DFT results

| compound | symmetry | theory | result |
|---|---|---|---|
| WCo3CuAl3 | P4mm, no. 99 | DFT (r2SCAN) | volume of the unit cell (8 atoms) 102.0 Å³ |
| ScBiSb2Te6 | Cm, no. 8 | PET-OMAD-S+D3(BJ) (machine-learned potential) | conventional cell volume 590.4 Å³; number of atoms in the cell 20 |
| Hg2SnGeAs4 | I-4 | SCAN+rVV10 | volume of the conventional unit cell (16 atoms) 421.3 Å³ |
| Sc3CoPt2 | P4/mmm, no. 123 | DFT-PBEsol | volume of the unit cell 98.67 Å³; number of atoms in the cell 6; volume per atom 16.44 Å³ |
| VAu5 | P2/m | optPBE-vdW | volume of the conventional unit cell 106.9 Å³; number of atoms in the cell 6; volume per atom 17.82 Å³ |
| K2NiP2 | Cmcm, no. 63 | DFT (r2SCAN) | volume of the unit cell (20 atoms) 460.4 Å³; volume per atom 23.02 Å³ |
| Na2Zn7Al | P-4m2, no. 115 | hybrid DFT (HSE06) | cell volume 192.2 Å³; number of formula units Z 1 |
| LiZrSb | P63/mmc, no. 194 | DFT (r2SCAN) | volume of the unit cell (Z = 2) 117.8 Å³ |
| Mo2SSe3 | P3m1, no. 156 | vdW-DF | volume of the conventional unit cell (6 atoms) 133.6 Å³ |
| In2BSb3 | Imm2, no. 44 | DFT-PBE | conventional cell volume (Z = 2) 356.9 Å³ |
| Pt2Pd3Zn2 | C2/m, no. 12 | MACE-MPA-0 (machine-learned potential) | unit cell volume 210.2 Å³; number of atoms in the cell 14; volume per atom 15.01 Å³ |
| CaAl2TiO6 | P4/mmm, no. 123 | MACE-MPA-0 (machine-learned potential) | conventional cell volume (Z = 1) 97.92 Å³ |
| Ag2HgSiS4 | I-42m, no. 121 | optPBE-vdW | unit cell volume (Z = 2) 373.3 Å³; volume per atom 23.33 Å³ |
| GaCrVO4Br | C2/m | r2SCAN+U | cell volume V (32 atoms) 425.6 Å³; volume per atom 13.30 Å³ |
| AlP | P42/mnm, no. 136 | DFT (r2SCAN) | conventional cell volume 172.0 Å³; number of formula units Z 4 |
| Sc3Ga | Pm-3m, no. 221 | DFT-PBEsol | cell volume 80.71 Å³; number of atoms in the cell 4 |